{"formula": "monoclinic Mg3CdZn2Te6", "sg": "Cm, No. 8", "xc": "HSE06 hybrid DFT", "volume of the conventional unit cell [Å³]": 775.8, "number of atoms in the cell": 24}
{"formula": "rhombohedral TeO3", "sg": "R-3c, No. 167", "xc": "MS-B86bl", "volume of the conventional unit cell (hexagonal axes) [Å³]": 290.3, "number of formula units Z": 6}